Calculated properties

Q: What does evGW0@r2SCAN give for Mg2CdZnO4 (space group P-4m2)?
A: The theoretical direct band gap is 3.430 eV.